| Formula | Symmetry | System | Theory | Remark | Defect formation energy E^f for a mid-gap Fermi level [eV] |
|---|---|---|---|---|---|
| zinc-blende GaSb | F-43m | interstitial Co, in the growth that favours it most | r2SCAN+rVV10 with HSE06 band edges | further charges may be stable | 2.32 |
| SrAl$_2$Sb$_2$O$_7$ | R32 | Sb-on-Al antisite, in the growth environment that most promotes this defect | r2SCAN with HSE06 band edges | further charges may be stable | 1.20 |
| β-calcium nitride | - | Si incorporated on the N sublattice, in the growth environment that most promotes this defect | r2SCAN with HSE06 band edges | - | 5.48 |
| RhGeTe | Pbca | Sb incorporated on the Te sublattice, in the growth environment that most promotes this defect | r2SCAN with HSE06 band edges | - | 0.44 |
| CdS (cadmium sulphide) | P6$_3$mc | N incorporated on the S sublattice, 2b site at fractional coordinates 1/3, 2/3, 0.96, optimal growth conditions for forming this defect | r2SCAN+rVV10 with HSE06 band edges | - | 3.00 |
| Li$_2$CaGeO$_4$ (lithium calcium germanate) | I-42m | N incorporated on the O sublattice, in the growth environment that most promotes this defect | r2SCAN with HSE06 band edges | - | 2.59 |
| Ga$_2$GeTe | I-42d | Ge-on-Ga antisite, in the growth environment that most promotes this defect | r2SCAN+rVV10 with HSE06 band edges | - | 1.03 |
| Cd$_2$SeS | P3m1 | F incorporated on the Se sublattice, in the growth environment that most promotes this defect | r2SCAN+rVV10 with HSE06 band edges | - | 0.58 |
| SnSiSe$_3$ | P2$_1$/c | missing Si atom, in the growth environment that most promotes this defect | r2SCAN+rVV10 with HSE06 band edges | further charges may be stable | 0.38 |
| AgCuAl$_2$S$_4$ | I-42m | missing S atom, in the growth environment that most promotes this defect | r2SCAN with HSE06 band edges | - | 2.10 |
| Ga$_3$AlO$_6$ | P-1 | interstitial H atom, in the growth environment that most promotes this defect | r2SCAN with HSE06 band edges | - | 0.49 |
| Ca5Ga2As6 | Pbam | As vacancy, site 4h at 0.02 0.41 0.5, in the growth that favours it most | r2SCAN with HSE06 band edges | - | 0.90 |